r²SCAN predicts that the Ni-Cu-Ga compound Ni<sub>5</sub>CuGa<sub>6</sub> (Cmmm, No. 65) has a ΔE<sub>hull</sub> of 73 meV per atom, a cohesive energy of 3.99 eV per atom, a density of states at the Fermi energy of 0.34 per eV per atom, a bare Sommerfeld coefficient of 9.7 mJ/(mol K²) and a density ρ of 8.87 g/cm3.
r²SCAN gives Y2Pt2In (P4/mbm) a ΔE<sub>hull</sub> of 31 meV per atom, a cohesive energy of 5.59 eV per atom, a density of states at the Fermi energy of 0.59 per eV per atom, a bare Sommerfeld coefficient of 6.90 mJ/(mol K²), a density ρ of 10.31 g/cm3 and a formation energy per atom including spin-orbit coupling of -1.158 eV per atom.
PET-MAD, harmonic, on a structure that the potential relaxed and DFT didn't gives In2Mo2O9 (P21/m) an ω<sub>upper</sub>/ω<sub>lower</sub> of the lowest phonon gap (MLIP, 1 if none) of 1.03, a zero-point energy from a machine-learned potential of 68.8 meV per atom and a MLIP vibrational entropy S<sub>vib</sub> at 298 K of 291 J/(mol K).
r²SCAN predicts that the lithium vanadium sulfide LiV<sub>4</sub>S<sub>8</sub> (C2/m, No. 12) has a ΔE<sub>hull</sub> of 4 meV per atom, a cohesive energy of 4.52 eV per atom, a density of states at the Fermi energy of 0.08 per eV per atom, a bare Sommerfeld coefficient of 2.5 mJ/(mol K²) and a density ρ of 3.28 g/cm3.
PBEsol+DMFT predicts that the Ta-Nb-Al compound Ta<sub>3</sub>NbAl<sub>12</sub> (Im-3m, No. 229) has a Sommerfeld coefficient γ of 23.94 mJ/(mol K²).
PBEsol+DMFT predicts that the iron aluminum germanide Fe<sub>9</sub>Al<sub>2</sub>Ge (P-3m1, No. 164) has a Sommerfeld coefficient γ of 361.1 mJ/(mol K²).
PBEsol+DMFT gives the hafnium vanadium carbide Hf<sub>3</sub>VC<sub>4</sub> (I4/mmm, No. 139) (same cell size and shape as Hf<sub>3</sub>TaC<sub>4</sub>) a Sommerfeld coefficient γ of 8.800 mJ/(mol K²).
r²SCAN predicts that Sr2YPt4In3 (P-4m2) has a ΔE<sub>hull</sub> of 92 meV per atom, a cohesive energy of 4.63 eV per atom, a density of states at the Fermi energy of 0.51 per eV per atom, a bare Sommerfeld coefficient of 12.0 mJ/(mol K²), a density ρ of 9.53 g/cm3 and a formation energy per atom including spin-orbit coupling of -0.835 eV per atom.
r²SCAN gives Pu<sub>2</sub>BrF<sub>4</sub> (R-3m, No. 166) a ΔE<sub>hull</sub> of 0.0 meV per atom, a cohesive energy of 5.25 eV per atom, a density of states at the Fermi energy of 1.09 per eV per atom, a bare Sommerfeld coefficient of 17.92 mJ/(mol K²), a density ρ of 8.83 g/cm3 and a formation energy per atom including spin-orbit coupling of -3.561 eV per atom.
r²SCAN predicts that the Cu-Au-Sn compound CuAuSn (I4/mmm, No. 139) has a C<sub>v</sub>(50 K) of 40.2 J/(mol K), a C<sub>v</sub>(100 K) of 61.5 J/(mol K), a C<sub>v</sub>(200 K) of 70.8 J/(mol K), a C<sub>v</sub>(298 K) of 72.9 J/(mol K), a C<sub>v</sub>(600 K) of 74.4 J/(mol K) and a C<sub>v</sub>(1000 K) of 74.7 J/(mol K).
PET-MAD, harmonic, at constant volume, on a structure that the potential relaxed and DFT didn't predicts that the bismuth scandium oxide BiSc<sub>2</sub>O<sub>5</sub> (P2<sub>1</sub>/c, No. 14) has a harmonic heat capacity at 298 K by a learned potential of 157.6 J/(mol K).
PBEsol+DMFT gives the (100) surface of ScCoBN (P4/nmm) (6.6 Å film) a Sommerfeld coefficient γ of 4.668 mJ/(mol K²).
r2SCAN+rVV10 gives amorphous Sb35As20Sn15Se30 (remark: a learned potential made the glass) a vibrational entropy at 300 K of 5.41 k_B per atom and a phonon zero-point energy of 21.3 meV per atom.
PBEsol+DMFT gives the (100) surface of Pt5Ni4 (C2/m) (8.0 Å film) a Sommerfeld coefficient γ of 93.24 mJ/(mol K²).
r2SCAN+rVV10 gives the strontium gold antimonide SrAu<sub>2</sub>Sb<sub>2</sub> (P4/nmm, No. 129) a ΔE<sub>hull</sub> of 59 meV per atom, a cohesive energy of 3.59 eV per atom, a density of states at the Fermi energy of 0.33 per eV per atom, a bare Sommerfeld coefficient of 3.85 mJ/(mol K²), a density ρ of 9.45 g/cm3 and a formation energy per atom including spin-orbit coupling of -0.561 eV per atom.
r2SCAN+rVV10 gives the barium indium antimonide BaIn<sub>2</sub>Sb<sub>2</sub> (R-3m, No. 166) a ΔE<sub>hull</sub> of 0.0 meV per atom, a cohesive energy of 3.28 eV per atom, a density of states at the Fermi energy of 0.004 per eV per atom, a bare Sommerfeld coefficient of 0.045 mJ/(mol K²), a density ρ of 5.74 g/cm3 and a formation energy per atom including spin-orbit coupling of -0.662 eV per atom.
r2SCAN+rVV10 predicts that amorphous Hf54Si25Al21 oxynitride with 30% N (remark: a learned potential made the glass) has a vibrational entropy at 300 K of 2.04 k_B per atom and a phonon zero-point energy of 82.2 meV per atom.
r²SCAN gives the Hf-Ag-Au compound Hf<sub>4</sub>AgAu (P4/mmm, No. 123) a ΔE<sub>hull</sub> of 0.0 meV per atom, a cohesive energy of 5.57 eV per atom, a density of states at the Fermi energy of 0.32 per eV per atom, a bare Sommerfeld coefficient of 4.56 mJ/(mol K²), a density ρ of 13.83 g/cm3 and a formation energy per atom including spin-orbit coupling of -0.292 eV per atom.
PBEsol+DMFT predicts that CuClI (P-1, No. 2) has a Sommerfeld coefficient γ of 2.469 mJ/(mol K²).
r2SCAN+U gives the copper iron vanadium oxide CuFeV<sub>4</sub>O<sub>12</sub> (C2, No. 5) a vibrational entropy S<sub>vib</sub> at T = 50 K of 34 J/(mol K), a vibrational entropy S<sub>vib</sub> at T = 100 K of 106 J/(mol K), a vibrational entropy S<sub>vib</sub> at T = 200 K of 254 J/(mol K), a vibrational entropy S<sub>vib</sub> at T = 298 K of 374 J/(mol K), a vibrational entropy S<sub>vib</sub> at T = 600 K of 635 J/(mol K) and a vibrational entropy S<sub>vib</sub> at T = 1000 K of 851 J/(mol K).
PBEsol+DMFT predicts that the Y-Ti-Al compound YTi<sub>5</sub>Al<sub>4</sub> (P4/mmm, No. 123) (same cell size and shape as YSc<sub>5</sub>Al<sub>4</sub>) has a Sommerfeld coefficient γ of 83.89 mJ/(mol K²).
PBEsol+DMFT predicts that the Ru-Al compound RuAl<sub>2</sub> (I4/mmm, No. 139) has a Sommerfeld coefficient γ of 0.648 mJ/(mol K²).
r²SCAN predicts that Cu2AgZn (Pmmn) has a ΔE<sub>hull</sub> of 74 meV per atom, a cohesive energy of 3.02 eV per atom, a density of states at the Fermi energy of 0.25 per eV per atom, a bare Sommerfeld coefficient of 2.32 mJ/(mol K²) and a density ρ of 9.28 g/cm3.
r²SCAN gives the Ti-Ir-Ga compound TiIrGa<sub>2</sub> (Cmcm, No. 63) a ΔE<sub>hull</sub> of 111 meV per atom, a cohesive energy of 4.94 eV per atom, a density of states at the Fermi energy of 0.41 per eV per atom, a bare Sommerfeld coefficient of 3.92 mJ/(mol K²), a density ρ of 10.13 g/cm3 and a formation energy per atom including spin-orbit coupling of -0.565 eV per atom.
PBEsol+DMFT predicts that the strontium titanium oxide SrTi<sub>2</sub>O<sub>4</sub> (Cmcm, No. 63) (same cell size and shape as CaTi<sub>2</sub>O<sub>4</sub>) has a Sommerfeld coefficient γ of 10.150 mJ/(mol K²).
r2SCAN+U+rVV10 gives Ag3MoI2Br6 (C2/m) a ΔE<sub>hull</sub> of 54 meV per atom, a density of states at the Fermi energy of 0.43 per eV per atom, a bare Sommerfeld coefficient of 12.2 mJ/(mol K²), a density ρ of 5.61 g/cm3 and a formation energy per atom including spin-orbit coupling of -0.460 eV per atom.
PBEsol+DMFT gives the platinum palladium silicide PtPdSi (F-43m, No. 216) a Sommerfeld coefficient γ of 3.210 mJ/(mol K²).
r²SCAN gives Ti3Nb2Ge3 (P63/mcm) a ΔE<sub>hull</sub> of 47 meV per atom, a cohesive energy of 5.46 eV per atom, a density of states at the Fermi energy of 0.65 per eV per atom, a bare Sommerfeld coefficient of 12.32 mJ/(mol K²) and a density ρ of 6.78 g/cm3.
r2SCAN+rVV10 gives a-Te-Sb-Si-Se (18 at.% Sb, 7 at.% Si and 5 at.% Se, balance Te) (remark: a learned potential made the glass) a vibrational entropy at 300 K of 5.89 k_B per atom and a phonon zero-point energy of 19.8 meV per atom.
r2SCAN+rVV10 gives the barium silver antimonide Ba<sub>2</sub>AgSb<sub>3</sub> (Fmmm, No. 69) a ΔE<sub>hull</sub> of 94 meV per atom, a cohesive energy of 3.49 eV per atom, a density of states at the Fermi energy of 0.30 per eV per atom, a bare Sommerfeld coefficient of 4.20 mJ/(mol K²), a density ρ of 6.07 g/cm3 and a formation energy per atom including spin-orbit coupling of -0.822 eV per atom.
r²SCAN gives the Ni-Zn-Ga compound NiZnGa<sub>2</sub> (Cmcm, No. 63) a ΔE<sub>hull</sub> of 90 meV per atom, a cohesive energy of 3.14 eV per atom, a density of states at the Fermi energy of 0.24 per eV per atom, a bare Sommerfeld coefficient of 2.28 mJ/(mol K²) and a density ρ of 7.81 g/cm3.
r2SCAN, harmonic gives Sn<sub>3</sub>GeO<sub>5</sub> (P2<sub>1</sub>, No. 4) a ratio of upper to lower edge energy of the lowest-energy phonon gap with the r2SCAN meta-GGA (taken as 1 if gapless) of 1.03, a DFT-r2SCAN zero point energy of 54.8 meV per atom and a vibrational entropy S<sub>vib</sub> at 298 K (r2SCAN) of 241.2 J/(mol K).